Simulation summary

r2SCAN run on AgAuSn (#107) finished: volume of the unit cell = 119.9 Å³, number of formula units Z = 2
MACE-MPA-0 (machine-learned potential) run on Ag2Cu2TiTe4 (#121) finished: volume of the unit cell (Z = 2) = 491.9 Å³
HSE06 run on LaZn2Sb (P4/mmm) finished: cell volume V = 96.73 Å³, number of atoms in the cell = 4
LDA run on Pb5S2SeTe2 (#107) finished: unit-cell volume = 581.0 Å³, number of formula units Z = 2
r2SCAN run on YRh2B2C (I4/mmm) finished: conventional cell volume = 146.9 Å³, number of atoms in the cell = 12
r2SCAN run on ScPt12B6 (#36) finished: cell volume = 1033 Å³, number of atoms in the cell = 76
r²SCAN+rVV10 run on CsSrBi (#62) finished: cell volume V = 543.1 Å³, number of atoms in the cell = 12
r²SCAN+rVV10 run on Ag2PtPd (P4/mmm) finished: volume of the conventional unit cell = 63.64 Å³, number of formula units Z = 1
HSE06 run on CaLa2S4 (I-42d) finished: cell volume (Z = 4) = 653.8 Å³, volume per atom = 23.35 Å³
r²SCAN+rVV10 run on Tl2CuRhBr6 (#148) finished: unit-cell volume (hexagonal axes, Z = 3) = 783.3 Å³
LDA run on ordered Hf0.5Zr0.5O2 (#59) finished: unit-cell volume (12 atoms) = 128.0 Å³, volume per atom = 10.67 Å³
HSE06 run on MnInNO (#26) (remark: not the ground state) finished: cell volume (8 atoms) = 116.7 Å³
r²SCAN+rVV10 run on Tl2PbTeCl2 (I4/mmm) finished: cell volume V = 396.4 Å³, number of atoms in the cell = 12
r²SCAN+rVV10 run on Pb3Sn2S2Se3 (R3m) finished: unit cell volume (hexagonal axes, 30 atoms) = 809.7 Å³
MEAM (force field) run on CoNi4 (#71) finished: conventional cell volume (Z = 2) = 109.7 Å³
r2SCAN run on B5P2AsSb2 (#5) finished: cell volume (20 atoms) = 287.3 Å³
r2SCAN run on MgHf2B6 (P6/mmm) finished: volume of the conventional unit cell (Z = 1) = 87.80 Å³
PET-OMAD-S (machine-learned potential) run on Al2CTe (#160) finished: volume of the conventional unit cell (hexagonal axes) = 228.1 Å³, number of atoms in the cell = 12
PBE run on TaTiMoP3 (#156) finished: volume of the conventional unit cell (6 atoms) = 91.60 Å³
r2SCAN run on Be2SiO4 (#122) finished: unit cell volume (Z = 4) = 227.1 Å³
OFR2 run on Sc2PdAu3 (#99) finished: unit cell volume = 105.8 Å³, number of atoms in the cell = 6
r²SCAN+rVV10 run on Sr16CoCuSi30 (Pmm2) finished: cell volume (Z = 1) = 1074 Å³, volume per atom = 22.37 Å³
PBEsol run on La2Pd2PAsO2 (P4mm) finished: conventional cell volume (8 atoms) = 141.5 Å³, volume per atom = 17.68 Å³
TM run on Zr2Ge (I4/mcm) finished: conventional cell volume (Z = 4) = 236.3 Å³
r2SCAN run on MgAgVO4 (#82) finished: unit cell volume (Z = 2) = 214.3 Å³, volume per atom = 15.31 Å³
r2SCAN run on LiLu2AuO2Te2 (#115) finished: cell volume V = 152.8 Å³, number of formula units Z = 1
PET-OMat-S (machine-learned potential) run on CaFe2PAs (#107) finished: unit-cell volume (10 atoms) = 155.4 Å³, volume per atom = 15.54 Å³
HISS run on Sr2N2H (#15) finished: unit-cell volume = 354.9 Å³, number of formula units Z = 4
PBEsol run on CaCu2Ga (#166) finished: unit cell volume (hexagonal axes) = 222.0 Å³, number of formula units Z = 3
PBEsol run on HfNiSi4 (#166) finished: cell volume V (hexagonal axes, Z = 3) = 274.3 Å³
r²SCAN+rVV10 run on AgHgBr6 (#2) finished: unit cell volume (Z = 1) = 252.9 Å³
PBE run on MgO (F-43m) finished: conventional cell volume (8 atoms) = 97.80 Å³, volume per atom = 12.22 Å³